Cm6NiSb2 (P-6); r2SCAN meta-GGA; unit cell volume 256.0 Å³; number of atoms in the cell 9